Computed values

[r²SCAN] Hf2GaSi3 (space group R-3m, rhombohedral): conventional cell volume (hexagonal axes, 18 atoms) = 278.6 Å³
[r2SCAN+rVV10] ErO(NO3) (space group Aem2, orthorhombic): conventional cell volume = 280.1 Å³, number of atoms in the cell = 24
[r2SCAN+rVV10] Ni3AgSn3 (space group Cm): conventional cell volume = 236.8 Å³, number of formula units Z = 2
[r2SCAN+U] KCo2O4 (space group Pmmn, orthorhombic): conventional cell volume = 343.8 Å³, number of formula units Z = 4
[GGA-PBE] AlN (space group F-43m, cubic): conventional cell volume = 85.34 Å³, number of formula units Z = 4, volume per atom = 10.67 Å³
[r2SCAN+rVV10] PdRe2O8 (space group C2/m): conventional cell volume = 339.9 Å³, number of atoms in the cell = 22
[r²SCAN] Ca3STe2 (space group P-3m1): conventional cell volume = 174.6 Å³, number of atoms in the cell = 6
[r²SCAN] Mg2NiGa8 (space group P4/mmm): conventional cell volume = 184.5 Å³, number of formula units Z = 1, volume per atom = 16.77 Å³
[r²SCAN] YRhTl5 (space group P4/mmm, tetragonal): conventional cell volume = 173.4 Å³, number of formula units Z = 1
[optB88-vdW] LiIn2BiSe2 (space group I-4m2): conventional cell volume = 372.9 Å³, number of formula units Z = 2
[MACE-MPA-0 (machine-learned potential)] RbInBiH (space group P3m1, trigonal): conventional cell volume = 128.3 Å³, number of formula units Z = 1
[PET-MAD-S 1.6 (machine-learned potential)] Cd2Sn2P3Sb (space group C2, monoclinic): conventional cell volume (16 atoms) = 441.2 Å³
[GGA-PBE] MnSiO4 (space group Cmmm, orthorhombic): conventional cell volume (12 atoms) = 105.1 Å³, volume per atom = 8.755 Å³
[HISS] Au3Li7 (space group C2/m, monoclinic): conventional cell volume = 313.7 Å³, number of atoms in the cell = 20
[HSE] Li3SbSe4 (space group I-42m, tetragonal): conventional cell volume (16 atoms) = 405.5 Å³
[PET-OMAD-S (machine-learned potential)] CaHfTa2O8 (space group P2): conventional cell volume (12 atoms) = 146.9 Å³